Calculated properties

[r2SCAN+rVV10 with HSE06 band edges] sulvanite Cu₃NbTe₄ (P4̄3m, #215), interstitial Nb: unpaired electron count at charge +2 = 1, unpaired electron count at charge +1 = 2, unpaired electron count at charge 0 = 1, unpaired electron count at charge -1 = 0.00